DFT results

Within DFT-r2SCAN, VS4I [P-1] is found to have a formation energy from the elements of -0.5 eV atom⁻¹.
Rb2CaCeSe4 [P2/m] was studied in r²SCAN+rVV10, where its formation energy from the elements equals -1.9 eV atom⁻¹.
Within DFT-r2SCAN, Sc6PSe3S2 [C2/m] is found to have a formation energy from the elements of -1.9 eV atom⁻¹.
SrHfF6 [Fm-3m] was studied in HSEsol, where its formation energy from the elements equals -4.1 eV atom⁻¹.
BaPtIrGe2 [I-4m2] was studied in DFT-PBEsol, where its formation energy from the elements equals -0.7 eV atom⁻¹.
ZrCoSi3 [Cmmm] was studied in DFT-r2SCAN, where its formation energy from the elements equals -0.6 eV atom⁻¹.
ZrGaZn2 [I4/mmm] was studied in PET-OMAD-S (machine-learned potential), where its formation energy from the elements equals -0.3 eV atom⁻¹.
Within MS2, TmPt2 [Fd-3m] is found to have a formation energy from the elements of -1.1 eV atom⁻¹.
Within DFT-HSE06, Zr2Ag3PdSn2 [Pn-3m] is found to have a formation energy from the elements of -0.3 eV atom⁻¹.
Within r²SCAN+U, CuTaO3 [C2/m] is found to have a formation energy from the elements of -2.4 eV atom⁻¹.
Within DFT-r2SCAN, NaNp2F8 [C2/m] is found to have a formation energy from the elements of -3.9 eV atom⁻¹.
Within DFT-r2SCAN, U3O8 [P-62m] (started as Amm2) is found to have a formation energy from the elements of -3.4 eV atom⁻¹. In the lab, U3O8 (orthorhombic, Amm2) shows a formation enthalpy of -3574.8 kJ/mol (298 K).
SnGeSi6 [Cm] was studied in DFT-PBEsol, where its formation energy from the elements equals 0.1 eV atom⁻¹.
NaPd4Sn4 [I4/m] was studied in DFT-r2SCAN, where its formation energy from the elements equals -0.4 eV atom⁻¹.
Sc4AuAg2Cd [R-3m] was studied in DFT-r2SCAN, where its formation energy from the elements equals -0.5 eV atom⁻¹.
Within rVV10, Ba2AsPS6 [R3] is found to have a formation energy from the elements of -1.2 eV atom⁻¹.